Calculated properties

According to DFT-r2SCAN, tetragonal BLa2Pt5 (I4mm, no. 107) has a cell volume of 315.8 Å³ and a number of atoms in the cell of 16.
According to DFT-PBEsol, Sc2AlGaW2O12 (P-3) has a volume of the conventional unit cell (18 atoms) of 190.1 Å³.
According to r2SCAN+rVV10, orthorhombic Ba2CdCeS5 (Cmc2_1, no. 36) has a unit cell volume (Z = 4) of 961.9 Å³.
At the MS-PBEl level, monoclinic Ag3Al5 (P2/m, no. 10) shows a unit cell volume of 132.5 Å³ and a number of atoms in the cell of 8.